First-principles data

## Cs₂BaSrF₆ (Fm-3m, cubic)
AM05 results
mean electronic relative permittivity: 2.221
long-wavelength refractive index (mean over directions): 1.490
birefringence (extraordinary less ordinary index): 0.000

## LaMg₂PtAu (I4mm, tetragonal)
r2SCAN results
plasma frequency: 4.81 eV
rms Fermi velocity: 5.68 ×10⁵ m/s
resistivity times mean free path: 12.9 ×10⁻¹⁶ Ω m²
lowest plasma frequency: 4.74 eV
highest plasma frequency: 4.95 eV
resistivity times mean free path along best axis: 12.8 ×10⁻¹⁶ Ω m²

## Ag₆CdGa (P4/mmm, tetragonal)
r2SCAN results
density of states within about 0.2 eV of the Fermi level: 0.304 states/eV per atom

## SrRu2P2 (I4/mmm), Cu substituting for Ru, 1 in 10
PBEsol results
density of states within about 0.4 eV of the Fermi level: 0.400 states/eV per atom

## K₂TeBrCl₅ (I4mm, tetragonal), -1.2% uniaxial strain along [100]
PBEsol results
volume: 28.8 Å³/atom

## Pr3AsS5Cl2 (Cc), (010) surface, ending in 2 Cl over 3 Pr, As and 2 S
r2SCAN results
remark: 4f levels left out
filled surface states above valence top: 0.25 eV
empty surface states below conduction bottom: 0.34 eV
tensile surface stress averaged over directions: 0.1 N/m

## Ni2MnFe3(PO4)6 (R3)
r2SCAN+U results
mean Bader charge (Ni): 1.47 e
mean Bader charge (Mn): 2.14 e
mean Bader charge (Fe): 2.07 e
mean Bader charge (P): 3.90 e
mean Bader charge (O): -1.45 e

## Mg2Hg3Zn2Te7 (R3m)
WC results
calculated band gap: 0.31 eV

## (HNO₃)(XeF₂) (Pnma, orthorhombic)
r2SCAN+rVV10 results
rms displacement along one axis at 298 K (Xe): 0.160 Å
rms displacement along one axis at 298 K (N): 0.165 Å
rms displacement along one axis at 298 K (H): 0.213 Å
rms displacement along one axis at 298 K (O): 0.198 Å
rms displacement along one axis at 298 K (F): 0.191 Å

## FrHTe (Amm2, orthorhombic)
r2SCAN+rVV10 results
energy above hull: 13 meV/atom
density: 5.34 g/cm³
formation energy with spin-orbit coupling: -0.676 eV/atom

## alpha-RbN3 (I4/mcm)
r2SCAN results
bulk over shear modulus: 2.03
longitudinal sound speed: 3.51 km/s
transverse sound speed: 1.92 km/s
mean sound speed: 2.14 km/s
Debye temperature: 240 K
minimum lattice thermal conductivity: 0.58 W/(m K)

## La₅Ni₂Cu (I4/mcm, tetragonal)
r2SCAN results
resistivity times mean free path along worst axis: 25.5 ×10⁻¹⁶ Ω m²
spin polarisation of current: -1 %

## La2SiO5 (P21/c), Mg on La's site, site 4e at 0.01 0.12 0.23
HSE06 results
transition level above valence band (+2/+1): 1.05 eV
transition level below conduction band (+2/+1): 5.18 eV
transition level above valence band (+1/-1): 1.53 eV
transition level below conduction band (+1/-1): 4.71 eV

## HoFeGe2 (P21/m)
r2SCAN results
nearest neighbours (Fe–Ge): 2.29 Å
nearest neighbours (Ho–Fe): 3.03 Å

## C₁₃H₁₃BrO₃S (P-1, triclinic)
HSE06 results
calculated band gap: 4.37 eV

## Pb6S5 (C2/m), holes
HSE06 + spin-orbit coupling results
Seebeck coefficient at 900 K (doping 1e+18 per cm³): -8 μV/K
Seebeck coefficient at 900 K (doping 1e+19 per cm³): -7 μV/K
Seebeck coefficient at 900 K (doping 1e+20 per cm³): 6 μV/K
Seebeck coefficient at 900 K (doping 1e+21 per cm³): 51 μV/K

## WSeS (tungsten sulfoselenide) (P-6m2, hexagonal), V_S center, in the growth that favours it most
r2SCAN+rVV10 with HSE06 band edges results
formation energy with Fermi level in mid gap: 2.28 eV

## InAlPSb (Pmm2, orthorhombic)
PBEsol results
lowest optical phonon at the zone centre (negative if imaginary): 29.78 cm⁻¹

## Si2SnGe (P-4m2), 3 + 3 superlattice
MACE-MPA-0 (machine-learned potential) results
shear modulus (Hill average): 30.31 GPa
Young's modulus (Hill average): 79.36 GPa
Poisson's ratio (Hill average): 0.309
Vickers hardness (empirical estimate): 4.577 GPa
longitudinal speed of sound in a polycrystal: 5.115 km/s
transverse speed of sound in a polycrystal: 2.688 km/s

## SiO2, B migration by the interstitial mechanism, α-quartz, charge -1
RPA+ on HSE06's orbitals results
remark: The r2SCAN search in the smaller supercell gave a path whose top lies 0.4 eV above this path's highest saddle in that same cell; this method missed its lab check
migration barrier (in all three dimensions): 2.50 eV

## Ca₂BiTaO₆ (P2₁/m, monoclinic)
r2SCAN results
quadrupole coupling size (Ta): 2605 MHz
highest NQR line (Ta): 558 MHz

## SrLaAsS (R3m, rhombohedral), +5.4% shear strain between [11-20] and [0001]
r2SCAN+D3(BJ)-ATM results
remark: without LO-TO splitting
highest zone-center phonon frequency: 224 cm-1

## Ca4NiPt (C2/c)
r2SCAN results
calculated band gap: 0.00 eV

## BaYAgSe₃ (Cmcm, orthorhombic), V_Ag center
DD-RSH-CAM results
transition level above valence band (0/-1): 0.03 eV
transition level below conduction band (0/-1): 2.36 eV